| Crystal | Space group | Functional | Result |
|---|---|---|---|
| Y2InN | R-3m | DFT-PBEsol | conventional cell volume (hexagonal axes, Z = 3) 246.3 Å³ |
| Y8InAl7O24 | P-1 | r²SCAN0 | volume of the unit cell 415.2 Å³; number of atoms in the cell 40 |